Simulation summary

AuIrSr4 in P4/mmm, tetragonal by DFT-HSE06 -> cell volume V (6 atoms) 207.3 Å³
Fe2NiTe2 in Ibam, orthorhombic by r2SCAN+D3(BJ) -> cell volume V (20 atoms) 402.8 Å³, volume per atom 20.14 Å³
InPtSi in F-43m, cubic by vdW-DF-cx -> cell volume V (12 atoms) 232.8 Å³, volume per atom 19.40 Å³
LiPbTeF in P4/nmm by DFT-PBEsol -> cell volume V 170.9 Å³, number of atoms in the cell 8, volume per atom 21.36 Å³
Zr2TeSe in P-6m2 by SevenNet-l3i5 (machine-learned potential) -> cell volume V 88.80 Å³, number of formula units Z 1, volume per atom 22.20 Å³
RhTe16Zn15 in I-43m, cubic by r2SCAN+rVV10 -> cell volume V (64 atoms) 1796 Å³, volume per atom 28.06 Å³
chalcopyrite copper aluminium diselenide by DFT (LDA) -> cell volume V (16 atoms) 331.8 Å³, volume per atom 20.74 Å³
AlIn5P4Sb2 in Pm, monoclinic by DFT-PBEsol -> cell volume V (Z = 1) 329.1 Å³
HfO5W in C2, monoclinic by DFT-PBEsol -> cell volume V (Z = 4) 338.5 Å³
CdCsTe3Y in Cmcm, orthorhombic by DFT-r2SCAN -> cell volume V 921.6 Å³, number of formula units Z 4
La2Pb3Pt in Imm2, orthorhombic by DFT-HSE06 -> cell volume V 361.6 Å³, number of formula units Z 2
MnFe2Pt2Ni in P4/mmm by PET-OMat-S (machine-learned potential) (remark: not the ground state) -> cell volume V 80.61 Å³, number of formula units Z 1
CaO8Rb2Se2 in R-3m, rhombohedral by DFT-r2SCAN -> cell volume V (hexagonal axes) 609.8 Å³, number of atoms in the cell 39
Ga4MgPd3Sr2 in P-4m2, tetragonal by DFT-r2SCAN -> cell volume V 207.1 Å³, number of atoms in the cell 10, volume per atom 20.71 Å³
Cd16HgMg7S24 in Pm, monoclinic by r2SCANh -> cell volume V 1175 Å³, number of formula units Z 1
B2AsN in P-4m2 by PET-OMAD-S (machine-learned potential) -> cell volume V (4 atoms) 38.02 Å³
CdNa2Se4Sn in C2/m, monoclinic by DFT (LDA) -> cell volume V 369.3 Å³, number of atoms in the cell 16
B2CsO6Ta in Amm2, orthorhombic by DFT-PBEsol -> cell volume V 292.4 Å³, number of formula units Z 2
CuO6Si2Zn in R3, rhombohedral by DFT-PBEsol -> cell volume V (hexagonal axes) 268.9 Å³, number of formula units Z 3, volume per atom 8.963 Å³
Br10K3Mo2O in I4/mmm, tetragonal by DFT-PBEsol -> cell volume V (32 atoms) 967.9 Å³
BrLiO2 in Cmcm, orthorhombic by r2SCAN+D3(BJ) -> cell volume V 231.2 Å³, number of formula units Z 4, volume per atom 14.45 Å³
K4NiO4 in I-4, tetragonal by DFT-HSE06 -> cell volume V 343.6 Å³, number of formula units Z 2
GaGe2Sr in P-3m1, trigonal by r2SCAN+rVV10 -> cell volume V 189.4 Å³, number of formula units Z 2, volume per atom 23.67 Å³
PSnTe2Y4 in P2/m, monoclinic by r2SCAN+rVV10 -> cell volume V (8 atoms) 222.0 Å³